Calculations on Sc5Te4 in I4/m with r2SCAN+rVV10 yield a field gradient Vzz (Te) of 2.66 ×10²¹ V/m² and a field gradient's asymmetry (Te) of 0.16.

With r2SCAN+rVV10, we obtain for K3Tl3CdI8 in R-3m a field gradient Vzz (K) of 0.72 ×10²¹ V/m², a field gradient's asymmetry (K) of 0.55, a quadrupole coupling size (K) of 1.05 MHz, a highest NQR line (K) of 0.550 MHz, a field gradient Vzz (Tl) of 4.45 ×10²¹ V/m² and a field gradient's asymmetry (Tl) of 0.69.

With r2SCAN+rVV10, we obtain for ordered Y2Sn0.5Ge0.5Te in I-4m2 a field gradient Vzz (Sn) of -3.16 ×10²¹ V/m², a field gradient's asymmetry (Sn) of 0.00, a field gradient Vzz (Ge) of -4.06 ×10²¹ V/m², a field gradient's asymmetry (Ge) of 0.00, a quadrupole coupling size (Ge) of 19.3 MHz and a highest NQR line (Ge) of 3.21 MHz.

With r²SCAN, we obtain for Zr2NiPt in Amm2 a field gradient Vzz (Ni) of 4.15 ×10²¹ V/m², a field gradient's asymmetry (Ni) of 0.94, a quadrupole coupling size (Ni) of 16.2 MHz and a highest NQR line (Ni) of 9.24 MHz.

Calculations on Y3MgAgAu2Ga2 in Amm2 with r²SCAN yield a field gradient Vzz (Mg) of 0.34 ×10²¹ V/m², a field gradient's asymmetry (Mg) of 0.45, a quadrupole coupling size (Mg) of 1.63 MHz, a highest NQR line (Mg) of 0.471 MHz, a field gradient Vzz (Ag) of -2.58 ×10²¹ V/m² and a field gradient's asymmetry (Ag) of 0.80.

Calculations on γ-sodium aluminate with r²SCAN yield a field gradient Vzz (Na) of -1.41 ×10²¹ V/m², a field gradient's asymmetry (Na) of 0.81, a quadrupole coupling size (Na) of 3.55 MHz, a highest NQR line (Na) of 1.96 MHz, a field gradient Vzz (Al) of 0.45 ×10²¹ V/m² and a field gradient's asymmetry (Al) of 0.79.

With r²SCAN, we obtain for Mg8AuAl2 in Immm a field gradient Vzz (Al) of -0.51 ×10²¹ V/m², a field gradient's asymmetry (Al) of 0.87, a quadrupole coupling size (Al) of 1.80 MHz and a highest NQR line (Al) of 0.487 MHz.

Calculations on KNiPO4·H2O in Pmn2_1 with r2SCAN+U yield a field gradient Vzz (P) of -2.74 ×10²¹ V/m² and a field gradient's asymmetry (P) of 0.68.

Calculations on Li4VBr6F in Cm with r2SCAN+U+rVV10 yield a field gradient Vzz (V) of 6.91 ×10²¹ V/m², a field gradient's asymmetry (V) of 0.57, a quadrupole coupling size (V) of 8.68 MHz, a highest NQR line (V) of 1.80 MHz, a field gradient Vzz (F) of 1.53 ×10²¹ V/m² and a field gradient's asymmetry (F) of 0.92.

With r²SCAN, we obtain for Zr2CoGe2 in C2/m a field gradient Vzz (Co) of 4.71 ×10²¹ V/m², a field gradient's asymmetry (Co) of 0.52, a quadrupole coupling size (Co) of 47.8 MHz and a highest NQR line (Co) of 9.96 MHz.

With r²SCAN, we obtain for Sc2GeAs in R-3m a field gradient Vzz (Sc) of -0.45 ×10²¹ V/m², a field gradient's asymmetry (Sc) of 0.00, a quadrupole coupling size (Sc) of 2.40 MHz, a highest NQR line (Sc) of 0.514 MHz, a field gradient Vzz (Ge) of -13.3 ×10²¹ V/m² and a field gradient's asymmetry (Ge) of 0.00.

Calculations on ZrTiSbP in P-3m1 with r²SCAN yield a field gradient Vzz (Zr) of -1.29 ×10²¹ V/m², a field gradient's asymmetry (Zr) of 0.00, a quadrupole coupling size (Zr) of 5.48 MHz, a highest NQR line (Zr) of 1.64 MHz, a field gradient Vzz (Ti) of -1.01 ×10²¹ V/m² and a field gradient's asymmetry (Ti) of 0.00.

With r²SCAN, we obtain for Sc5HfGa6 in Immm a field gradient Vzz (Hf) of -0.82 ×10²¹ V/m², a field gradient's asymmetry (Hf) of 0.56, a quadrupole coupling size (Hf) of 66.6 MHz and a highest NQR line (Hf) of 13.8 MHz.

With r²SCAN, we obtain for MgGaSn in P-1 a field gradient Vzz (Mg) of 0.81 ×10²¹ V/m², a field gradient's asymmetry (Mg) of 0.98, a quadrupole coupling size (Mg) of 3.91 MHz, a highest NQR line (Mg) of 1.04 MHz, a field gradient Vzz (Ga) of 2.91 ×10²¹ V/m² and a field gradient's asymmetry (Ga) of 0.67.

Calculations on MgMn3Cl8 in R-3m with r2SCAN+U+rVV10 yield a field gradient Vzz (Mg) of 0.22 ×10²¹ V/m², a field gradient's asymmetry (Mg) of 0.00, a quadrupole coupling size (Mg) of 1.07 MHz, a highest NQR line (Mg) of 0.320 MHz, a field gradient Vzz (Mn) of 0.89 ×10²¹ V/m² and a field gradient's asymmetry (Mn) of 0.17.

With r²SCAN, we obtain for Mg2PtGa in P6_3/mmc a field gradient Vzz (Mg) of -0.69 ×10²¹ V/m², a field gradient's asymmetry (Mg) of 0.00, a quadrupole coupling size (Mg) of 3.30 MHz, a highest NQR line (Mg) of 0.989 MHz, a field gradient Vzz (Ga) of 15.1 ×10²¹ V/m² and a field gradient's asymmetry (Ga) of 0.00.

With r²SCAN, we obtain for CuPdSe4 in P2/c a field gradient Vzz (Cu) of -0.96 ×10²¹ V/m², a field gradient's asymmetry (Cu) of 0.78, a quadrupole coupling size (Cu) of 5.09 MHz and a highest NQR line (Cu) of 2.79 MHz.

With r²SCAN, we obtain for MgFe4P12 in Im-3 a field gradient Vzz (Mg) of -0.03 ×10²¹ V/m², a field gradient Vzz (Fe) of 6.66 ×10²¹ V/m², a field gradient's asymmetry (Fe) of 0.19, a field gradient Vzz (P) of -5.76 ×10²¹ V/m² and a field gradient's asymmetry (P) of 0.70.

With r2SCAN+rVV10, we obtain for KMnSbSe3 in P2_1/m a field gradient Vzz (K) of -0.65 ×10²¹ V/m², a field gradient's asymmetry (K) of 0.18, a quadrupole coupling size (K) of 0.941 MHz, a highest NQR line (K) of 0.473 MHz, a field gradient Vzz (Mn) of -0.72 ×10²¹ V/m² and a field gradient's asymmetry (Mn) of 0.64.

With r²SCAN, we obtain for YInTeO6 in P312 a field gradient Vzz (Te) of 1.97 ×10²¹ V/m², a field gradient's asymmetry (Te) of 0.00, a field gradient Vzz (O) of 10.4 ×10²¹ V/m², a field gradient's asymmetry (O) of 0.75, a quadrupole coupling size (O) of 6.45 MHz and a highest NQR line (O) of 1.78 MHz.

With r²SCAN, we obtain for LaYPtCu in Amm2 a field gradient Vzz (La) of 3.35 ×10²¹ V/m², a quadrupole coupling size (La) of 16.7 MHz, a highest NQR line (La) of 3.57 MHz, a field gradient Vzz (Y) of 5.49 ×10²¹ V/m² and a field gradient's asymmetry (Y) of 0.21.

Calculations on CoZn15 in P-6m2 with r²SCAN yield a field gradient Vzz (Co) of 0.18 ×10²¹ V/m², a field gradient's asymmetry (Co) of 0.00, a quadrupole coupling size (Co) of 1.85 MHz and a highest NQR line (Co) of 0.397 MHz.

With r²SCAN, we obtain for Ca4IrIn in C2/c a field gradient Vzz (In) of -7.85 ×10²¹ V/m², a field gradient's asymmetry (In) of 0.65, a quadrupole coupling size (In) of 147 MHz and a highest NQR line (In) of 23.6 MHz.

With r2SCAN+rVV10, we obtain for alpha-tin monoxide a field gradient Vzz (Sn) of -18.9 ×10²¹ V/m², a field gradient's asymmetry (Sn) of 0.00, a field gradient's asymmetry (O) of 0.00, a quadrupole coupling size (O) of 0.089 MHz and a highest NQR line (O) of 0.027 MHz.